Simulation summary

DFT-r2SCAN gives CoIr5 (space group P-62m, No. 189) a Co 3d partial density of states at the Fermi level per eV per Co atom of 0.94 and an Ir 5d partial density of states at the Fermi level per eV per Ir atom of 0.76. r²SCAN+rVV10 predicts that Cs3In2I7 (space group I4/mmm, No. 139) has an In 5s partial density of states at the Fermi level per eV per In atom of 0.38, an In 5p partial density of states at the Fermi level per eV per In atom of 0.092 and an I 5p partial density of states at the Fermi level per eV per I atom of 0.11. DFT-r2SCAN gives CaPdPt3B (space group P6/mmm, No. 191) a Ca 3d partial density of states at the Fermi level per eV per Ca atom of 0.15, a Pd 4d partial density of states at the Fermi level per eV per Pd atom of 0.46, a Pt 5d partial density of states at the Fermi level per eV per Pt atom of 0.36 and a B 2p partial density of states at the Fermi level per eV per B atom of 0.22. DFT-r2SCAN predicts that NbAuAl (space group P-6m2, No. 187) has a Nb 4d partial density of states at the Fermi level per eV per Nb atom of 1.49, an Au 5d partial density of states at the Fermi level per eV per Au atom of 0.16 and an Al 3p partial density of states at the Fermi level per eV per Al atom of 0.16.